Calculated properties

r2SCAN predicts that Ag<sub>2</sub>F<sub>6</sub>Si (space group C2/m) has a volume of the conventional unit cell of 468.0 Å³ and a number of formula units Z of 4.

PET-OMAD-S (machine-learned potential) predicts that As<sub>2</sub>Ga (space group Pa-3) has a volume of the conventional unit cell (Z = 4) of 240.7 Å³ and a volume per atom of 20.06 Å³.

PBEsol predicts that Sc3YGaN5 (space group Cmcm) has a volume of the conventional unit cell of 462.9 Å³ and a number of formula units Z of 4.

PBEsol gives IrLiNbTl (space group F-43m) a volume of the conventional unit cell (Z = 4) of 255.2 Å³.

PET-OMat-S (machine-learned potential) predicts that GePt<sub>2</sub>Sn (space group Pmma) has a volume of the conventional unit cell of 155.8 Å³ and a number of formula units Z of 2.

r²SCAN+SOC predicts that Cu<sub>2</sub>Mg<sub>6</sub>Pd (space group P-3m1) has a volume of the conventional unit cell of 156.6 Å³ and a number of formula units Z of 1.

r2SCAN predicts that FeGaPb (space group F-43m) (remark: not the ground state) has a volume of the conventional unit cell of 245.7 Å³ and a number of formula units Z of 4.

r2SCAN predicts that CaFePtSi<sub>2</sub> (space group I-4m2) has a volume of the conventional unit cell of 160.9 Å³, a number of formula units Z of 2 and a volume per atom of 16.09 Å³.

r2SCAN gives Cd<sub>3</sub>O<sub>14</sub>Si<sub>4</sub>Sr<sub>3</sub> (space group P1) a volume of the conventional unit cell (Z = 1) of 350.4 Å³.

PET-OMat-S (machine-learned potential) predicts that HgMg2Se2Te (space group P3m1) has a volume of the conventional unit cell (6 atoms) of 181.6 Å³.

PBEsol predicts that Al<sub>4</sub>AsGa<sub>2</sub>Sb<sub>5</sub> (space group Cm) has a volume of the conventional unit cell of 672.4 Å³ and a number of atoms in the cell of 24.

PBEsol predicts that CrPAs (space group C2/m) has a volume of the conventional unit cell of 160.6 Å³, a number of atoms in the cell of 12 and a volume per atom of 13.38 Å³.

r²SCAN+D3(BJ) gives BaCu2Bi4 (space group Cmmm) a volume of the conventional unit cell of 390.6 Å³ and a number of formula units Z of 2.

r2SCAN gives P<sub>3</sub>Pt<sub>7</sub>Sr<sub>2</sub>Zn (space group I-4m2) a volume of the conventional unit cell (26 atoms) of 450.8 Å³.

PW91 gives HfO<sub>6</sub>SnZr (space group P3m1) a volume of the conventional unit cell of 100.1 Å³, a number of atoms in the cell of 9 and a volume per atom of 11.12 Å³.

PBEsol predicts that BaZrN2 (space group I-42d) has a volume of the conventional unit cell of 301.7 Å³, a number of atoms in the cell of 16 and a volume per atom of 18.86 Å³.